Calculated properties

ThSbTe (Immm)
functional: rev-vdW-DF2
cell volume (12 atoms): 387.2 Å³
volume per atom: 32.27 Å³

CdTiSb2 (R3m)
functional: PBEsol
cell volume (hexagonal axes): 304.7 Å³
number of formula units Z: 3
volume per atom: 25.39 Å³

AuGaO2 (P6_3/mmc)
functional: r²SCAN
cell volume: 96.72 Å³
number of atoms in the cell: 8

TaNiIr2 (P4/mmm)
functional: r²SCAN
cell volume (Z = 1): 56.20 Å³

Cd2Ag3 (Immm)
functional: r²SCAN
cell volume (Z = 2): 184.1 Å³
volume per atom: 18.41 Å³

K2Pt(IO3)6 (R-3)
functional: r²SCAN
cell volume (hexagonal axes): 1248 Å³
number of atoms in the cell: 81
volume per atom: 15.41 Å³

Pb3Mn2PaO9 (P-3m1)
functional: r2SCAN+U
cell volume (Z = 1): 201.2 Å³

potassium silanide (R3m)
functional: r²SCAN
cell volume (hexagonal axes, 15 atoms): 276.6 Å³
volume per atom: 18.44 Å³

KYPt2P2 (Pmm2)
functional: PET-MAD-S 1.6 (machine-learned potential)
cell volume (Z = 1): 123.6 Å³

cadmium thiogallate (P-42m)
functional: PBEsol
cell volume (Z = 1): 155.0 Å³

Hg2SeTe (C2)
functional: PBEsol
cell volume: 1014 Å³
number of atoms in the cell: 32

HfNiBi (Pmma)
functional: r²SCAN
cell volume (6 atoms): 134.6 Å³